Computed values

At the r2SCAN+rVV10 level, Tl3Pb2UTe6 (C2/m) shows a magnetic moment per atom of 0.00 μB/atom.
At the r2SCAN+rVV10 level, ZnTi2GeS6 (P-3m1) shows a magnetic moment per atom of 0.00 μB/atom.
According to DFT-r2SCAN, Mn7Co5Po2 (Amm2) (remark: the magnetic order is undecided) has a magnetic moment per atom of 0.00 μB/atom.
At the r2SCAN+rVV10 level, RuRh4Co5 (P4/mmm) shows a magnetic moment per atom of 1.74 μB/atom.